DFT results

L12 PtPd3; GGA-PBEsol; cell volume V (4 atoms): 58.44 Å³
Cs2H2FI3 [Fmm2]; LDA; unit cell volume (32 atoms): 1113 Å³
CsKV2N4 [I-4m2, No. 119]; MACE-MPA-0 (machine-learned potential); cell volume: 289.7 Å³; number of formula units Z: 2
CaY3Pt4 [I4/mmm]; r²SCAN; volume of the conventional unit cell: 335.8 Å³; number of formula units Z: 2
LiBa(CO3)F [P-6, No. 174]; r2SCAN+rVV10; volume of the unit cell (Z = 1): 89.81 Å³
Mn3Fe4Co9 [Pm-3m, No. 221]; r²SCAN; cell volume V: 185.0 Å³; number of formula units Z: 1; volume per atom: 11.56 Å³
Co5Te6 [R-3, No. 148]; r²SCAN; unit cell volume (hexagonal axes, Z = 3): 618.6 Å³
MgZrOs2C4 [P4mm]; GGA-PBE; conventional cell volume (8 atoms): 98.22 Å³
Y2S3 [C2/m]; r²SCAN; cell volume V: 518.6 Å³; number of formula units Z: 4; volume per atom: 25.93 Å³
S [P42/mnm]; HSE06+D3(BJ); cell volume: 83.89 Å³; number of atoms in the cell: 4
Ba3SbClBr2 [P4/mmm, No. 123]; LDA; cell volume V (Z = 1): 281.1 Å³
AuAl3As2Se2 [P-4m2, No. 115]; r²SCAN; unit cell volume (8 atoms): 188.9 Å³; volume per atom: 23.61 Å³
MgInSe2I [P2/m, No. 10]; GGA-PBEsol; unit cell volume: 142.0 Å³; number of formula units Z: 1
LiYRhP [F-43m]; LDA; volume of the unit cell (16 atoms): 237.0 Å³
Mn3Ge [P63/mmc, No. 194]; SevenNet-0 (machine-learned potential); unit cell volume: 96.75 Å³; number of atoms in the cell: 8; volume per atom: 12.09 Å³
alpha-quartz SiO2 [P3221]; LDA; unit cell volume: 109.1 Å³; number of atoms in the cell: 9; volume per atom: 12.12 Å³